formula  symmetry  case  lab value  theory  remark  result
Os/CdTe(001) interface  -  -  -  r²SCAN  -  interface energy 2.46 J/m²
monoclinic Cu2ZrSe3  C2/m, monoclinic  -  -  r2SCAN with spin–orbit coupling  The undoped crystal's own electrons and holes change the coefficient by 10 μV/K or more up to 10¹⁸ per cm³ at 600 K and up to 10¹⁹ at 900 K, and the second set's often at heavier doping and lower temperature too. Those values, of which some even have their sign reversed, hang on the gap, and on giving electrons and holes the same relaxation time. r2SCAN usually makes a gap too narrow  undoped Seebeck coefficient with scattering by density of states (300 K) 297 μV/K; undoped Seebeck coefficient with scattering by density of states (600 K) -65 μV/K; undoped Seebeck coefficient with scattering by density of states (900 K) -162 μV/K
orthorhombic Sc2VAsO8  Amm2, orthorhombic  -  -  r²SCAN  doubtful  hole mass (harmonic mean over directions) 2.030 m_e
Ca4Al6O13  I-43m  (211) surface  -  r²SCAN  -  surface energy 1.4 J/m2
tetragonal Mn4FePtNi4  P4/m, tetragonal  -  -  PBEsol  -  calculated band gap 0.0 eV
(001) tetragonal Ti2MnGa surface  P4/mmm, tetragonal  Ti-terminated, with Mn beneath and, on the other side, Ga-terminated, with Ti beneath  -  r²SCAN  -  mean surface energy 1.90 J/m²; mean tensile surface stress averaged over directions 2.8 N/m
monoclinic SrCo2(HAsO4)(AsO4)(OH)·H2O  P21/c, monoclinic  -  -  r2SCAN+U  -  electron mass (at 11° from c) 0.47 m_e; electron mass (along b) 0.49 m_e; electron mass (at 11° from the normal to the bc plane) 0.50 m_e
tetragonal SrAg2P4O12  P4/nbm, tetragonal  -  -  r2SCAN shifted to the HSE06 gap  -  refractive index at 589 nm (across c) 1.67; refractive index at 589 nm (along c) 1.69
Mo2C on Ge(001)  -  -  -  r2SCAN with HSE06 band edges  this method failed its lab check  electron barrier 0.54 eV; hole barrier 0.12 eV
(10-1) monoclinic Pt4Ge2SiB surface  P21, monoclinic  -  -  PBEsol  -  work function 4.9 eV
tetragonal FeRh15Ir4  P4/mmm, tetragonal  -  -  r²SCAN  -  mean Bader basin volume (Fe) 10.1 Å³; mean Bader basin volume (Rh) 13.6 Å³; mean Bader basin volume (Ir) 15.3 Å³
ScTa2Mo2Co10Zn5  I4/mmm  -  -  r²SCAN  -  density 9.80 g/cm³; energy above competing phases 35 meV/atom; cohesive energy 4.41 eV/atom; states at Fermi level 0.30 per eV per atom
tetragonal SrIrAl4Si2  P4/mmm, tetragonal  -  -  r²SCAN  -  states at the Fermi level per eV per atom of its element (Sr 4d) 0.15; states at the Fermi level per eV per atom of its element (Ir 5d) 0.12; states at the Fermi level per eV per atom of its element (Al 3p) 0.21; states at the Fermi level per eV per atom of its element (Si 3p) 0.16
monoclinic AuSb(PO4)2  C2/m, monoclinic  -  -  r²SCAN  -  distance to the next valence band 0.02 eV
orthorhombic CuGe2Bi3  Imm2, orthorhombic  -  -  r2SCAN+SOC  -  density of states within about 0.2 eV of the Fermi level 0.187 states/eV per atom
gallium antimonide (GaSb)  -  -  longitudinal speed of sound = 4.3 km/s, transverse speed of sound = 2.52 km/s, Debye temperature = 266 K (referred to 0 K)  RPBE  -  longitudinal speed of sound 3.89 km/s; transverse speed of sound 2.34 km/s; Debye temperature 244 K